## cubic Ti2MgO4, +1% biaxial strain parallel to (110)
PBEsol+DMFT results
γ: 21.469 mJ/(mol K²)